compound & symmetry & case & theory & remark & result \\
\hline
SnPd$_{14}$Ti & P4/mmm, no. 123 & - & DFT-r2SCAN & - & electrons per atom (filled shells, Sn 5p) 2.5; band centre from the Fermi level (filled shells, Sn 5p) -4.36 eV \\
Mg6Pd16Si7 & Fm-3m & - & DFT-r2SCAN & - & formation energy -0.71 eV/atom \\
ordered CaGa$_{0.75}$Al$_{0.25}$ & Pmm2, no. 25 & - & DFT-r2SCAN & - & field gradient Vzz (Al) 2.33 ×10²¹ V/m²; field gradient's asymmetry (Al) 0.02; quadrupole coupling size (Al) 8.28 MHz; highest NQR line (Al) 2.48 MHz \\
a-Al-Si-Ta-O-N (cation ratio Al:Si:Ta = 42:40:18, N/(N+O) = 0.21) & - & - & DFT-r2SCAN & a learned potential made the glass & formation energy -2.532 eV/atom \\
Bi$_7$In$_6$Ba$_4$ & Im$\bar{3}$m, no. 229 & - & r2SCAN+rVV10 & - & absorption of a small sphere in water (400 to 700 nm) 14 μm²/μm³; absorption of a small sphere in water (700 to 1350 nm) 4.6 μm²/μm³ \\
GaAg$_6$Ba$_{12}$ & Im$\bar{3}$, no. 204 & - & DFT-r2SCAN & - & mean Bader charge (Ba) 0.87 e; mean Bader charge (Ag) -1.24 e; mean Bader charge (Ga) -2.16 e \\
SnNbSb & Fmmm, no. 69 & - & DFT-r2SCAN & - & states at Fermi level with spin-orbit coupling 0.31 per eV per atom \\
cubic SrSnO3 & Pm-3m & -1.5% biaxial strain in the (111) plane & LDA (VWN) & doubtful & hole mass (harmonic mean over directions) 0.998 m_e \\